Formula  Space group  Theory  Result
tetragonal Fe<sub>3</sub>RuAl<sub>4</sub>  I4/mmm  r²SCAN  magnetic moment per atom 0.24 μB per atom
monoclinic Hf<sub>3</sub>IrSi<sub>3</sub>  C2/m  r²SCAN  reflectivity for light of wavelength 450 nm 46 %; reflectivity for light of wavelength 550 nm 47 %; reflectivity for light of wavelength 633 nm 49 %; reflectivity for light of wavelength 650 nm 49 %
hexagonal Ti<sub>6</sub>CrSn<sub>2</sub>  P-62m  r2SCAN + SOC  magnetocrystalline anisotropy constant 0.070 MJ/m³; MCA energy 0.071 meV per magnetic atom
face-centered cubic gold(100) on top of body-centered cubic vanadium(100), lattice match 2  -  r2SCAN+rVV10  ideal work of separation 4.67 J m-2; shortest interatomic distance across the interface 2.72 Å; Φ(Au) − Φ(V) 1.22 eV
orthorhombic LuNiSn<sub>4</sub>  Cmmm  r²SCAN  mean Lu Bader volume 16.8 Å3; mean Ni Bader volume 14.3 Å3; mean Sn Bader volume 26.1 Å3
MgZn4Sn  F-43m  r²SCAN  main component V<sub>zz</sub> of the EFG tensor at Mg 0.00 ×10²¹ V/m²; main component V<sub>zz</sub> of the EFG tensor at Zn -2.21 ×10²¹ V/m²; EFG asymmetry (Zn) 0.00; magnitude of C<sub>Q</sub>(Zn) 6.53 MHz; highest-frequency Zn NQR line 1.96 MHz; main component V<sub>zz</sub> of the EFG tensor at Sn 0.00 ×10²¹ V/m²
hexagonal C  P6/mmm  r2SCAN+rVV10  average QTAIM charge of C 0.00 e
rhombohedral InGaO<sub>3</sub>  R-3  r²SCAN  maximum polar-mode LO frequency ω<sub>LO</sub> 646 cm⁻¹
monoclinic VPt<sub>4</sub>S<sub>3</sub>Se<sub>7</sub>  Cm  r2SCAN+D3(BJ)  density of states within about 0.4 eV of the Fermi energy 0.269 states/eV per atom; degree of spin polarisation around E<sub>F</sub> 43.39 %; largest local magnetic moment (spin contribution) 1.680 μ_B
TaMn2Fe2Cd  C2  vdW-DF-cx  density of states within about 0.4 eV of the Fermi energy 0.984 states/eV per atom; degree of spin polarisation around E<sub>F</sub> 21.47 %; largest local magnetic moment (spin contribution) 1.400 μ_B
triclinic Na<sub>4</sub>TeO<sub>5</sub>  P-1  r²SCAN  modulus of elasticity in shear 45.3 GPa; Young's modulus E 110 GPa; Poisson ratio (ν) 0.22; ρ 4.10 g/cm3; bulk modulus (K) 65.1 GPa; elastic anisotropy (universal index) 0.44
Bi2OS2  P4/nmm  r2SCAN+rVV10  pressure derivative of the highest mode frequency 4.6 cm-1/GPa; mode Grüneisen parameter γ(ω<sub>max</sub>) 0.64; lowest Grüneisen parameter among modes from 50 cm-1 upward 0.5; elastic bulk modulus 67 GPa